{"formula": "Cs2BaThSe4", "sg": "P2/m, no. 10", "xc": "r2SCAN+rVV10", "field gradient Vzz (Ba) [×10²¹ V/m²]": 7.59, "field gradient's asymmetry (Ba)": 0.80, "quadrupole coupling size (Ba) [MHz]": 43.3, "highest NQR line (Ba) [MHz]": 23.8, "field gradient Vzz (Th) [×10²¹ V/m²]": 19.6, "field gradient's asymmetry (Th)": 0.92}
{"formula": "Cs3MnCl7", "sg": "P4/mbm", "xc": "r2SCAN+U+rVV10", "field gradient Vzz (Mn) [×10²¹ V/m²]": -1.27, "field gradient's asymmetry (Mn)": 0.10, "quadrupole coupling size (Mn) [MHz]": 10.2, "highest NQR line (Mn) [MHz]": 3.04}
{"formula": "HfZr5Pd6", "sg": "C2/m, no. 12", "xc": "r²SCAN", "field gradient Vzz (Hf) [×10²¹ V/m²]": -6.69, "field gradient's asymmetry (Hf)": 0.80, "quadrupole coupling size (Hf) [MHz]": 545, "highest NQR line (Hf) [MHz]": 109}
{"formula": "CrCo5Al4", "sg": "P4/mmm, no. 123", "xc": "r²SCAN", "field gradient Vzz (Cr) [×10²¹ V/m²]": -1.57, "field gradient's asymmetry (Cr)": 0.00, "quadrupole coupling size (Cr) [MHz]": 5.69, "highest NQR line (Cr) [MHz]": 2.84}
{"formula": "Cu3Ag", "sg": "C2/m", "xc": "r²SCAN", "field gradient Vzz (Ag) [×10²¹ V/m²]": -0.54, "field gradient's asymmetry (Ag)": 0.18}
{"formula": "Ca6Au5P", "sg": "Cmmm, no. 65", "xc": "r²SCAN", "field gradient Vzz (P) [×10²¹ V/m²]": -0.21, "field gradient's asymmetry (P)": 0.29}
{"formula": "NbW3", "sg": "P4/mmm", "xc": "r²SCAN", "field gradient Vzz (Nb) [×10²¹ V/m²]": -0.87, "field gradient's asymmetry (Nb)": 0.00, "quadrupole coupling size (Nb) [MHz]": 6.70, "highest NQR line (Nb) [MHz]": 1.12}
{"formula": "Ca5Bi2", "sg": "C2/c", "xc": "r2SCAN+rVV10", "field gradient Vzz (Bi) [×10²¹ V/m²]": 16.9, "field gradient's asymmetry (Bi)": 0.74, "quadrupole coupling size (Bi) [MHz]": 172, "highest NQR line (Bi) [MHz]": 27.4}
{"formula": "Sr3MoO6", "sg": "R-3, no. 148", "xc": "r²SCAN", "field gradient Vzz (Sr) [×10²¹ V/m²]": -3.18, "field gradient's asymmetry (Sr)": 0.65, "quadrupole coupling size (Sr) [MHz]": 23.5, "highest NQR line (Sr) [MHz]": 3.77}
{"formula": "ZrTi6Sb6", "sg": "P6/mmm", "xc": "r²SCAN", "field gradient Vzz (Zr) [×10²¹ V/m²]": -9.27, "field gradient's asymmetry (Zr)": 0.00, "quadrupole coupling size (Zr) [MHz]": 39.4, "highest NQR line (Zr) [MHz]": 11.8, "field gradient Vzz (Ti) [×10²¹ V/m²]": -4.87, "field gradient's asymmetry (Ti)": 0.70}
{"formula": "Sr3Mg2In", "sg": "P-3m1, no. 164", "xc": "r²SCAN", "field gradient Vzz (In) [×10²¹ V/m²]": 0.11, "field gradient's asymmetry (In)": 0.00, "quadrupole coupling size (In) [MHz]": 2.06, "highest NQR line (In) [MHz]": 0.344}
{"formula": "C16H16N2O2Pd", "sg": "P21/c", "xc": "r2SCAN+rVV10", "field gradient Vzz (N) [×10²¹ V/m²]": -3.37, "field gradient's asymmetry (N)": 0.72, "quadrupole coupling size (N) [MHz]": 1.67, "highest NQR line (N) [MHz]": 1.55, "field gradient Vzz (O) [×10²¹ V/m²]": 11.1, "field gradient's asymmetry (O)": 0.38}
{"formula": "LiSrNiF6", "sg": "P-31c, no. 163", "xc": "r2SCAN+U", "field gradient Vzz (Li) [×10²¹ V/m²]": 0.00, "field gradient Vzz (Sr) [×10²¹ V/m²]": -4.38, "field gradient's asymmetry (Sr)": 0.00, "quadrupole coupling size (Sr) [MHz]": 32.3, "highest NQR line (Sr) [MHz]": 5.39, "field gradient Vzz (Ni) [×10²¹ V/m²]": 16.7}
{"formula": "2H-silver indium oxide", "sg": "P63/mmc, no. 194", "xc": "r²SCAN", "field gradient Vzz (O) [×10²¹ V/m²]": 2.67, "field gradient's asymmetry (O)": 0.00, "quadrupole coupling size (O) [MHz]": 1.65, "highest NQR line (O) [MHz]": 0.496}
{"formula": "Rb2CaThO4", "sg": "P2/m, no. 10", "xc": "r²SCAN", "field gradient Vzz (Ca) [×10²¹ V/m²]": 3.04, "field gradient's asymmetry (Ca)": 0.08, "quadrupole coupling size (Ca) [MHz]": 3.00, "highest NQR line (Ca) [MHz]": 0.642, "field gradient Vzz (Th) [×10²¹ V/m²]": 54.3, "field gradient's asymmetry (Th)": 0.15}
{"formula": "Sr2(SeO4)F2", "sg": "C2/c, no. 15", "xc": "r²SCAN", "field gradient Vzz (F) [×10²¹ V/m²]": -1.46, "field gradient's asymmetry (F)": 0.78}
{"formula": "Pd5CuAg4", "sg": "P4/mmm, no. 123", "xc": "r²SCAN", "field gradient Vzz (Cu) [×10²¹ V/m²]": -1.09, "field gradient's asymmetry (Cu)": 0.00, "quadrupole coupling size (Cu) [MHz]": 5.79, "highest NQR line (Cu) [MHz]": 2.89}
{"formula": "strontium iron tungstate", "sg": "P21/c, no. 14", "xc": "r2SCAN+U", "field gradient Vzz (W) [×10²¹ V/m²]": 6.04, "field gradient's asymmetry (W)": 0.39}
{"formula": "Ca3Pd2Au7", "sg": "R-3m, no. 166", "xc": "r²SCAN", "field gradient Vzz (Pd) [×10²¹ V/m²]": -5.55, "field gradient's asymmetry (Pd)": 0.00, "quadrupole coupling size (Pd) [MHz]": 88.6, "highest NQR line (Pd) [MHz]": 26.6}
{"formula": "Rh2ZrIn", "sg": "I4/mmm", "xc": "r²SCAN", "field gradient Vzz (In) [×10²¹ V/m²]": -0.71, "field gradient's asymmetry (In)": 0.00, "quadrupole coupling size (In) [MHz]": 13.2, "highest NQR line (In) [MHz]": 2.19}
{"formula": "Pd5CuIn2", "sg": "Pbam, no. 55", "xc": "r²SCAN", "field gradient Vzz (Cu) [×10²¹ V/m²]": -2.35, "field gradient's asymmetry (Cu)": 0.64, "quadrupole coupling size (Cu) [MHz]": 12.5, "highest NQR line (Cu) [MHz]": 6.66, "field gradient Vzz (In) [×10²¹ V/m²]": 1.43, "field gradient's asymmetry (In)": 0.31}
{"formula": "Sr2PtAgN", "sg": "P4/mmm, no. 123", "xc": "r²SCAN", "field gradient Vzz (Sr) [×10²¹ V/m²]": -9.87, "field gradient's asymmetry (Sr)": 0.12, "quadrupole coupling size (Sr) [MHz]": 72.8, "highest NQR line (Sr) [MHz]": 12.1, "field gradient Vzz (Ag) [×10²¹ V/m²]": -5.41, "field gradient's asymmetry (Ag)": 0.00}
{"formula": "Rb2BaPu3O12", "sg": "P-1, no. 2", "xc": "r2SCAN+U", "field gradient Vzz (Rb) [×10²¹ V/m²]": 1.65, "field gradient's asymmetry (Rb)": 0.28, "quadrupole coupling size (Rb) [MHz]": 5.31, "highest NQR line (Rb) [MHz]": 2.69, "field gradient Vzz (Ba) [×10²¹ V/m²]": -4.07, "field gradient's asymmetry (Ba)": 0.90}
{"formula": "MgTe2F10", "sg": "Ibam, no. 72", "xc": "r2SCAN+rVV10", "field gradient Vzz (Mg) [×10²¹ V/m²]": 1.48, "field gradient's asymmetry (Mg)": 0.45, "quadrupole coupling size (Mg) [MHz]": 7.10, "highest NQR line (Mg) [MHz]": 2.06, "field gradient Vzz (Te) [×10²¹ V/m²]": -44.4, "field gradient's asymmetry (Te)": 0.01}
{"formula": "RhIn6Bi2", "sg": "P-62m", "xc": "r2SCAN+rVV10", "field gradient Vzz (Rh) [×10²¹ V/m²]": 3.60, "field gradient's asymmetry (Rh)": 0.00, "field gradient Vzz (Bi) [×10²¹ V/m²]": -8.79, "field gradient's asymmetry (Bi)": 0.00, "quadrupole coupling size (Bi) [MHz]": 89.7, "highest NQR line (Bi) [MHz]": 15.0}
{"formula": "Ni3RhPd", "sg": "P-1", "xc": "r²SCAN", "field gradient Vzz (Rh) [×10²¹ V/m²]": 0.60, "field gradient's asymmetry (Rh)": 0.58, "field gradient Vzz (Pd) [×10²¹ V/m²]": -1.45, "field gradient's asymmetry (Pd)": 0.91, "quadrupole coupling size (Pd) [MHz]": 23.1, "highest NQR line (Pd) [MHz]": 6.21}
{"formula": "Pd8AgAs2", "sg": "C2/m, no. 12", "xc": "r²SCAN", "field gradient Vzz (Ag) [×10²¹ V/m²]": 0.62, "field gradient's asymmetry (Ag)": 0.08, "field gradient Vzz (As) [×10²¹ V/m²]": 5.07, "field gradient's asymmetry (As)": 0.98, "quadrupole coupling size (As) [MHz]": 38.1, "highest NQR line (As) [MHz]": 21.9}
{"formula": "ordered FrI0.75Cl0.25", "sg": "Cmmm, no. 65", "xc": "r2SCAN+rVV10", "field gradient Vzz (Cl) [×10²¹ V/m²]": 0.32, "field gradient's asymmetry (Cl)": 0.59, "quadrupole coupling size (Cl) [MHz]": 0.638, "highest NQR line (Cl) [MHz]": 0.337}
{"formula": "Rb2MoCl2F4", "sg": "C2/m", "xc": "r2SCAN+U", "field gradient Vzz (Rb) [×10²¹ V/m²]": -3.01, "field gradient's asymmetry (Rb)": 0.94, "quadrupole coupling size (Rb) [MHz]": 9.71, "highest NQR line (Rb) [MHz]": 5.52, "field gradient Vzz (Mo) [×10²¹ V/m²]": -5.78, "field gradient's asymmetry (Mo)": 0.86}
{"formula": "SrMn2S4", "sg": "Fdd2, no. 43", "xc": "r²SCAN", "field gradient Vzz (Sr) [×10²¹ V/m²]": 4.51, "field gradient's asymmetry (Sr)": 0.78, "quadrupole coupling size (Sr) [MHz]": 33.3, "highest NQR line (Sr) [MHz]": 5.26, "field gradient Vzz (Mn) [×10²¹ V/m²]": -1.90, "field gradient's asymmetry (Mn)": 0.92}
{"formula": "Sr2Ca3As3", "sg": "P63/mcm", "xc": "r2SCAN+rVV10", "field gradient Vzz (Sr) [×10²¹ V/m²]": 1.57, "field gradient's asymmetry (Sr)": 0.00, "quadrupole coupling size (Sr) [MHz]": 11.6, "highest NQR line (Sr) [MHz]": 1.93, "field gradient Vzz (Ca) [×10²¹ V/m²]": -3.88, "field gradient's asymmetry (Ca)": 0.73}
{"formula": "NiPtCuSn", "sg": "Pmmm, no. 47", "xc": "r²SCAN", "field gradient Vzz (Ni) [×10²¹ V/m²]": -4.22, "field gradient's asymmetry (Ni)": 0.15, "quadrupole coupling size (Ni) [MHz]": 16.5, "highest NQR line (Ni) [MHz]": 8.29, "field gradient Vzz (Cu) [×10²¹ V/m²]": -4.97, "field gradient's asymmetry (Cu)": 0.39}